DFT results

crystal	symmetry	theory	result
ordered AlAs0.75Sb0.25	I-42m, No. 121	GFN1-xTB (tight binding)	elastic constant C44 32.70 GPa; Poisson's ratio (Hill average) 0.340; Vickers hardness (empirical estimate) 3.713 GPa; longitudinal speed of sound in a polycrystal 4.924 km/s; transverse speed of sound in a polycrystal 2.425 km/s; elastic Debye temperature 286.9 K
WRu2Ag	Fm-3m, No. 225	PBEsol	elastic constant C44 147.4 GPa; Poisson's ratio (Hill average) 0.392
β-CoGa	-	PBE	elastic constant C44 106.8 GPa; Poisson's ratio (Hill average) 0.334; longitudinal speed of sound in a polycrystal 5.457 km/s; transverse speed of sound in a polycrystal 2.724 km/s; elastic Debye temperature 397.7 K
PbSiGe2	P-4m2	PET-OMAD-S (machine-learned potential)	elastic constant C44 31.85 GPa; Poisson's ratio (Hill average) 0.305; longitudinal speed of sound in a polycrystal 3.781 km/s; transverse speed of sound in a polycrystal 2.004 km/s; elastic Debye temperature 225.3 K
AuCu3-type Pd3Lu	-	PBEsol	elastic constant C44 89.42 GPa; Poisson's ratio (Hill average) 0.313; longitudinal speed of sound in a polycrystal 4.426 km/s; transverse speed of sound in a polycrystal 2.310 km/s; elastic Debye temperature 303.9 K
ZrCu2Zn	Fm-3m, No. 225	PBEsol	elastic constant C44 64.57 GPa; Poisson's ratio (Hill average) 0.350; longitudinal speed of sound in a polycrystal 4.946 km/s; transverse speed of sound in a polycrystal 2.377 km/s; elastic Debye temperature 327.1 K
ordered Ta0.5Nb0.5	Pm-3m, No. 221	r2SCAN	elastic constant C44 42.58 GPa; Drude plasma energy (mean over directions) 9.017 eV; resistivity times mean free path, ρλ (mean over directions) 4.137 10⁻¹⁶ Ω m²; Poisson's ratio (Hill average) 0.384; longitudinal speed of sound in a polycrystal 4.482 km/s; transverse speed of sound in a polycrystal 1.948 km/s
CaAuSb	P6_3/mmc, No. 194	PBEsol	elastic constant C44 19.78 GPa; Poisson's ratio (Hill average) 0.292; longitudinal speed of sound in a polycrystal 3.484 km/s; transverse speed of sound in a polycrystal 1.889 km/s; elastic Debye temperature 215.2 K